First-principles data

According to hybrid DFT (HSE06), Sr₂YAgSe₄ (space group P2/m, monoclinic) has a calculated minimum direct band gap of 2.08 eV and a calculated band gap with SOC of 1.55 eV.